r²SCAN run on Al5CuRu4 [P4/mmm], uniaxial strain ε = +3% along [100] finished: DOS within ~0.2 eV of EF = 0.553 states/eV per atom, strain energy Es = 7.164 meV atom⁻¹, uniaxial stress σ (positive in tension) = 5.897 GPa